Formula  Space group  Theory  EPC constant λ at a p-type doping level of 0.05 holes/atom (r2SCAN)  r2SCAN ωln for hole doping of 0.05 per atom [meV]  Superconducting critical temperature Tc at a hole doping of 0.05 per atom (anisotropic theory, r2SCAN) [K]  r2SCAN superconducting transition temperature at a doping of 0.05 holes per atom [K]
Ag3PTe4  Pmn21, No. 31  DFT (r2SCAN)  0.395  4.8  0.2  0.2